{"compound": "Cu4ZrTe4", "space_group": "P-43m", "method": "r2SCAN meta-GGA", "unit cell volume [Å³]": 224.2, "number of atoms in the cell": 9}
{"compound": "Ti3MoN4", "space_group": "Pm-3m", "method": "HSE06 hybrid DFT", "unit cell volume [Å³]": 76.16, "number of formula units Z": 1}